Computed values

rhombohedral CsRb<sub>4</sub>CuSb<sub>2</sub> in R-3m, rhombohedral / r2SCAN+rVV10 / average partial charge on cesium by Bader partitioning: 0.66 e / average partial charge on rubidium by Bader partitioning: 0.70 e / average partial charge on copper by Bader partitioning: -0.37 e / average partial charge on antimony by Bader partitioning: -1.55 e